DFT results

Crystal, Symmetry, System, Theory, Remark, Result, expt.
orthorhombic Pd8 Pt1 Sb2, "Immm, orthorhombic", -, r2SCAN, -, per-atom electron population of the occupied Sb(5p) states 3.1; centroid of the occupied Sb 5p PDOS (EF = 0) -4.76 eV, -
rhombohedral molybdenum disulfide, "R-3m, rhombohedral", -, PET-MAD-S 1.6 (machine-learned potential), doubtful: it includes the strain energy of another functional's geometry, heat of formation -0.71 eV per atom, "MoS2 (molybdenite, C7, P63/mmc): formation enthalpy -276.1 kJ/mol (298.15 K)"
tetragonal Ca1 Cu1 Ga2 Ni1, "I-4m2, tetragonal", -, r2SCAN, -, density of states at the Fermi level 0.51 per eV per atom, -
tetragonal Ag1 Pd9 Zr2, "P4/mmm, tetragonal", -, r2SCAN, -, mean Bader basin volume V_Bader of Zr 12.3 Å^3; mean Bader basin volume V_Bader of Pd 16.7 Å^3; mean Bader basin volume V_Bader of Ag 15.7 Å^3, -
orthorhombic As1 Ni1 Ti1, "Pnma, orthorhombic", -, r2SCAN, -, superconducting energy gap 0.062 meV; London penetration length 110 nm; SC coherence length (ξ) 460 nm; phonon-enhanced Sommerfeld coefficient 6.5 mJ/(K² mol of formula units); Fermi-level density of states g(EF) summed over spin 0.65 per eV per atom; plasma energy ħω_p 2.1 eV, -
amorphous Si74Sr26 oxide, -, -, r2SCAN+rVV10, a learned potential made the glass, density (d) 2.969 g/cm^3; modulus of elasticity 57.656 GPa; average cation CN 4.630; mean bond length 1.975 Å; formation energy relative to the pure elements -3.074 eV per atom, -
tetragonal Ba1 Mn2 Sb2, "I4/mmm, tetragonal", -, r2SCAN+rVV10, -, cell volume per atom 27.7 A^3/atom, -
monoclinic Cd2 Pb1 Se3(010), "C2/c, monoclinic", film 18.5 angstroms in thickness, r2SCAN, -, calculated smallest direct gap 1.054 eV, -
Mg3Se2S, Cc, electrons, r2SCAN + spin-orbit coupling, -, peak thermoelectric power factor per relaxation time at 300 K for a thermopower magnitude of 100 μV/K or more 2.0 ×10¹⁰ W/(m K² s); peak thermoelectric power factor per relaxation time at 600 K for a thermopower magnitude of 100 μV/K or more 6.2 ×10¹⁰ W/(m K² s), -
K2Mn3S4, P2/c, "neutral H interstitial, 36-atom cell, from the pure elements", r2SCAN+rVV10, not the ground state, energy of formation 0.53 eV, -
tetragonal Ni4 Pt1 Rh1, "P4/mmm, tetragonal", -, r2SCAN, -, Im ε_inter at ħω = 3 eV 11; Im ε_inter at ħω = 5 eV 5.2, -
2H-niobium diselenide, "P6_3/mmc, hexagonal", -, r2SCAN, -, heat of formation -1.01 eV per atom, -